Computed values

Calculations on BaTm<sub>2</sub>Te<sub>4</sub> [Pnma] with r2SCAN+rVV10 yield a bulk over shear modulus of 1.86, a longitudinal sound speed of 3.41 km/s, a transverse sound speed of 1.91 km/s, a mean sound speed of 2.12 km/s, a Debye temperature of 195 K and a minimum lattice thermal conductivity of 0.38 W/(m K).